orthorhombic MnCoGe was studied in r²SCAN+SOC, where its m_orb(Co) for M ∥ b equals 0.029 μ_B and its orbital moment per Co atom (M ∥ a) equals 0.021 μ_B. Within r²SCAN+SOC, TaCoIrZn [F-43m] is found to have a m_orb(Co) for M ∥ b of 0.054 μ_B and an orbital moment per Co atom (M ∥ a) of 0.048 μ_B. Within r²SCAN+SOC, Nb6VCr [I4/mmm] is found to have a mL(V) with spins along the c direction of -0.036 μ_B, a mL(Cr) with spins along the c direction of -0.034 μ_B and an orbital moment per Cr atom (M ∥ a) of -0.035 μ_B. Within r²SCAN+SOC, SrY3Co [Pm-3m] is found to have an orbital moment per Co atom (M ∥ a) of 0.036 μ_B. Within r²SCAN+SOC, Na2AgMnF8 [Cmmm] is found to have an orbital moment per Ag atom (M ∥ a) of 0.014 μ_B, an orbital moment per Mn atom (M ∥ a) of -0.018 μ_B, a mL(Ag) with spins along the c direction of 0.107 μ_B and a mL(Mn) with spins along the c direction of -0.016 μ_B. Mn2FeNi [I-4m2] was studied in r²SCAN+SOC, where its mL(Ni) with spins along the c direction equals 0.029 μ_B and its orbital moment per Ni atom (M ∥ a) equals 0.034 μ_B. Within r²SCAN+SOC, V2SnC [R-3m] is found to have a mL(V) with spins along the c direction of -0.008 μ_B and a V orbital moment for magnetization along [110] of -0.012 μ_B. Sc2CrZnC [P4/mmm] was studied in r²SCAN+SOC, where its mL(Zn) with spins along the c direction equals -0.002 μ_B and its orbital moment per Zn atom (M ∥ a) equals -0.001 μ_B.